Simulation summary

HfZrO4 in P-4m2 | PET-OMAD-S (machine-learned potential) | cell volume: 65.86 Å³ | number of atoms in the cell: 6
MgGeZnSe3 in P3m1 | TM (remark: doubtful: the cell isn't fully relaxed) | unit cell volume (6 atoms): 120.5 Å³
Mg3Zn3S2Te4 in P1 | DFT-PBEsol | conventional cell volume (12 atoms): 323.1 Å³
TaTi3Si8 in C222 | DFT (r2SCAN) | cell volume (Z = 2): 337.5 Å³
Mg3SiPN5 in P21 | r2SCAN+rVV10 | volume of the conventional unit cell (20 atoms): 214.6 Å³ | volume per atom: 10.73 Å³
Cu6InSn in P-6m2 | PET-OMat-S (machine-learned potential) | unit cell volume (8 atoms): 114.9 Å³
Mg2Ga in Pnma | DFT (r2SCAN) | unit cell volume (12 atoms): 237.4 Å³
HfZrSiGeO8 in I-4 | DFT-PBE | volume of the conventional unit cell: 249.0 Å³ | number of formula units Z: 2
gamma-P3N5 in Imm2 | rev-vdW-DF2 | unit cell volume (Z = 2): 150.9 Å³
AlCu in R-3m | DFT-PBEsol | conventional cell volume (hexagonal axes, Z = 3): 80.34 Å³
Xe in P63/mmc | HSE06+D3 | cell volume (2 atoms): 144.0 Å³
alpha-GeTe in R3m | MACE-MPA-0 (machine-learned potential) | volume of the unit cell (hexagonal axes): 171.5 Å³ | number of formula units Z: 3
epsilon-NbN | DFT (r2SCAN) | volume of the conventional unit cell: 86.56 Å³ | number of atoms in the cell: 8
La3CuGeSe7 in P63 | optB88-vdW | cell volume V (Z = 2): 622.1 Å³
Pt3Au in Cmmm | EAM (force field) | unit cell volume (8 atoms): 124.0 Å³
Mo in Im-3m | DFT-PBE | unit-cell volume (2 atoms): 31.53 Å³ | volume per atom: 15.76 Å³
Ag2InGaSe4 in I-4 | r2SCAN+rVV10 | unit cell volume: 417.0 Å³ | number of atoms in the cell: 16 | volume per atom: 26.06 Å³
Sr6AlInO2 in Fm-3m | vdW-DF3-opt2 | unit cell volume (40 atoms): 1091 Å³
RbKAu2 in I41/amd | DFT-PBE | volume of the conventional unit cell: 681.1 Å³ | number of formula units Z: 4 | volume per atom: 42.57 Å³
KCuCrF6 in P21/c | r2SCAN+U | volume of the unit cell: 484.2 Å³ | number of formula units Z: 4
CuAuSe in Pnma | r2SCAN+rVV10 | cell volume V: 232.4 Å³ | number of atoms in the cell: 12
MgTiSeCl3 in P-3m1 | r2SCAN+U+rVV10 | unit cell volume: 270.1 Å³ | number of formula units Z: 2
Yb2AgAuIn4 in Amm2 | PET-OMat-S (machine-learned potential) | unit cell volume (Z = 2): 369.3 Å³ | volume per atom: 23.08 Å³
Hf2GeO6 in I41/a | DFT (r2SCAN) | unit cell volume (72 atoms): 766.8 Å³ | volume per atom: 10.65 Å³